At the r2SCAN meta-GGA level, metallic lithium (Li) [#225] shows a shear elastic modulus of 4.8 GPa, a tensile modulus of 12.7 GPa, a Poisson's ratio of 0.34, a ρ of 0.55 g/cc, a B of 13.0 GPa and an elastic anisotropy (universal index) of 3.6. Measurements on it find a density of 0.5445 g/cm³ (ccp, 78 K). Measurements on Li (Im-3m) find a shear modulus of 4.24 GPa, a Poisson's ratio of 0.362 and a bulk modulus of 11.43 GPa (295 K, average of several measurements). Measurements on Li (bcc, Im-3m) find a Young's modulus of 11.47 GPa (83 K).

According to r2SCAN meta-GGA, Ti$_4$Ru$_5$Zn [#123] has a shear elastic modulus of 107 GPa, a tensile modulus of 278 GPa, a Poisson's ratio of 0.29, a ρ of 8.91 g/cc, a B of 222 GPa and an elastic anisotropy (universal index) of 0.22.

At the r2SCAN meta-GGA level, SrLaAgGe [#216] shows a shear elastic modulus of 26.2 GPa, a tensile modulus of 67.0 GPa, a Poisson's ratio of 0.28, a ρ of 6.11 g/cc, a B of 50.5 GPa and an elastic anisotropy (universal index) of 0.02.

At the r2SCAN meta-GGA level, Be2SeS [P-4m2] shows a shear elastic modulus of 63.1 GPa, a tensile modulus of 153 GPa, a Poisson's ratio of 0.21, a ρ of 3.40 g/cc, a B of 88.0 GPa and an elastic anisotropy (universal index) of 0.36.

According to r2SCAN meta-GGA, HfGa$_2$Al [#123] has a shear elastic modulus of 42.1 GPa, a tensile modulus of 112 GPa, a Poisson's ratio of 0.33, a ρ of 8.57 g/cc, a B of 108 GPa and an elastic anisotropy (universal index) of 0.33.

At the r2SCAN meta-GGA level, Ni$_{16}$TlGe$_{15}$ [#6] shows a shear elastic modulus of 63 GPa and a tensile modulus of 165 GPa.

At the r2SCAN meta-GGA level, PdGeS [#29] shows a shear elastic modulus of 63.4 GPa, a tensile modulus of 161 GPa, a Poisson's ratio of 0.27, a ρ of 6.77 g/cc, a B of 118 GPa and an elastic anisotropy (universal index) of 0.38.

According to r2SCAN meta-GGA, SrZn$_2$O$_3$ [#71] has a shear elastic modulus of 60.6 GPa, a tensile modulus of 158 GPa, a Poisson's ratio of 0.30, a ρ of 5.99 g/cc, a B of 132 GPa and an elastic anisotropy (universal index) of 0.45.

At the r2SCAN meta-GGA level, CuMg$_2$GaS$_4$ [#121] shows a shear elastic modulus of 26.6 GPa, a tensile modulus of 70.8 GPa, a Poisson's ratio of 0.33, a ρ of 3.13 g/cc, a B of 69.8 GPa and an elastic anisotropy (universal index) of 0.94.

At the r2SCAN meta-GGA level, CuZnGa$_4$ [#140] shows a shear elastic modulus of 42.0 GPa, a tensile modulus of 108 GPa, a Poisson's ratio of 0.28, a ρ of 7.06 g/cc, a B of 80.3 GPa and an elastic anisotropy (universal index) of 0.24.

According to r2SCAN meta-GGA, Zn4P6N12S [I-43m] has a shear elastic modulus of 87.4 GPa, a tensile modulus of 223 GPa, a Poisson's ratio of 0.28, a ρ of 3.93 g/cc, a B of 165 GPa and an elastic anisotropy (universal index) of 0.22. Measurements on it find a density of 3.86 g/cm³ (cubic, X-ray density from lattice parameter).

At the r2SCAN meta-GGA level, Y$_5$Si$_2$Sb [#140] shows a shear elastic modulus of 35.5 GPa, a tensile modulus of 89.6 GPa, a Poisson's ratio of 0.26, a ρ of 5.01 g/cc, a B of 62.7 GPa and an elastic anisotropy (universal index) of 0.84.

At the r2SCAN meta-GGA level, HfRe$_2$ [#194] shows a shear elastic modulus of 81.4 GPa, a tensile modulus of 222 GPa, a Poisson's ratio of 0.37, a ρ of 17.8 g/cc, a B of 276 GPa and an elastic anisotropy (universal index) of 0.15.

According to r2SCAN meta-GGA, Na2Ca3B5O8(SO4)2(OH)2Cl [C2/c] has a shear elastic modulus of 41.1 GPa, a tensile modulus of 99.5 GPa, a Poisson's ratio of 0.21, a ρ of 2.75 g/cc, a B of 56.4 GPa and an elastic anisotropy (universal index) of 0.44. Experiment gives it a density of 2.698 g/cm³ (heidornite, single crystal, calculated from X-ray cell).

At the r2SCAN meta-GGA level, ScZn3P3 [P63/mmc] shows a shear elastic modulus of 50.0 GPa, a tensile modulus of 126 GPa, a Poisson's ratio of 0.26, a ρ of 4.33 g/cc, a B of 85.7 GPa and an elastic anisotropy (universal index) of 0.35.

According to r2SCAN+U, AcVO$_4$ [#141] has a shear elastic modulus of 29 GPa and a tensile modulus of 79 GPa.